formula; space group; case; theory; remark; result
amorphous La2O3; -; interstitial Cl, mean over sites; HSE06; "this method failed its lab check; a learned potential made the glass"; "transition level ε(0/1-) measured from the VBM 0.91 eV; transition level ε(0/1-) measured down from the CBM 3.86 eV"
Cu2FeSiSe4; No. 42; -; PBEsol+DMFT; -; "largest long-lived d-shell local moment in the paramagnetic state 3.771 μB; largest equal-time local magnetic moment of any d shell 3.816 μB"
SrCdIn2Cl6; No. 99; -; r2SCAN+rVV10; -; "nearest-neighbour Cd–Cl distance 2.46 Å; nearest-neighbour Sr–Cl distance 2.76 Å; nearest-neighbour In–Cl distance 3.18 Å"
UNi5Si3; No. 123; -; PBEsol; -; "spin polarization P close to the Fermi level 42.29 %; G_Hill 75.29 GPa; E_VRH 199.4 GPa; C11 302.7 GPa; C12 81.44 GPa; C13 170.9 GPa"
Sc2Pt4AlSi; No. 38; -; r²SCAN; -; "occupation n_3p per Si atom 2.9; occupied Si 3p band center relative to the Fermi level -4.62 eV"
C6H4N2O7U; P212121; -; r2SCAN+rVV10; -; "occupation n_6d per U atom 1.7; centre of gravity of the occupied U 6d states with respect to the top of the valence band -3.42 eV; occupation n_5f per U atom 2.6; centre of gravity of the occupied U 5f states with respect to the top of the valence band -1.61 eV; occupation n_2p per C atom 2.4; centre of gravity of the occupied C 2p states with respect to the top of the valence band -5.43 eV"
La5ZnSi2; No. 140; -; r²SCAN; -; bulk modulus of elasticity 40.1 GPa
VPbO2; No. 166; ε = +3% along [1-100], all other strain components zero; PBEsol; -; lowest optical phonon frequency at Γ (imaginary shown as negative) 36.14 cm⁻¹
dicalcium aluminate; No. 69; -; r²SCAN; -; "rms vibrational amplitude of calcium along a single axis at T = 298 K 0.077 Å; rms vibrational amplitude of aluminum along a single axis at T = 298 K 0.070 Å; rms vibrational amplitude of oxygen along a single axis at T = 298 K 0.076 Å"
indium monofluoride; No. 129; -; r2SCAN+rVV10; -; "real part of the dielectric constant at a wavelength of 633 nm 16; absorptive part ε_2 of the complex permittivity for 633 nm light 5.9"
Sr2ZnS3; Pnma; interstitial S; r2SCAN with HSE06 band edges; -; "E_ZPL (hole capture, initial charge -2) 2.45 eV; reorganisation energy λ for hole capture by a centre of charge -2 0.89 eV; mean energy of the phonons coupled to hole capture by a centre of charge -2 24 meV; lower bound on the HR factor for hole capture at charge -2 37.8; classical activation barrier to radiationless hole capture at a centre of charge -2 0.69 eV; photoluminescence peak energy for radiative recombination of a valence-band hole with the defect in charge state -2 1.56 eV"
InGaAl5P7; No. 160; (0001)-plane biaxial strain: -1%; r2SCAN+rVV10; -; electron effective mass m* 0.33 m₀
V2CSi; No. 194; neutral Si-on-vanadium antisite, vs. pure elements, 32 atoms/cell; HSE06; doubtful: it includes the strain energy of another functional's geometry; E_f 4.21 eV
Cs2ScLuS4; No. 164; -; r²SCAN; -; "lowest optical phonon frequency at Γ (imaginary shown as negative) 42.80 cm⁻¹; relative permittivity ε_r (electronic contribution, averaged over directions) 5.018; n_∞ (orientational average) 2.240; birefringence n_∥ − n_⊥ relative to the optic axis -0.161"
Pt3Se4Te2; No. 12; -; rVV10; -; average volume per atom 23.5 Å3/atom
Pd6AgSn; No. 123; -; r²SCAN; metallic, and in good metals electrons carry most of the heat; "ratio of bulk to shear moduli (K/G) 4.19; longitudinal sound velocity 4.32 km s⁻¹; transverse acoustic velocity 1.84 km s⁻¹; mean sound velocity v_m 2.08 km s⁻¹; Debye temperature (Θ_D) 247 K; κ_ph,min 0.71 W/(m·K)"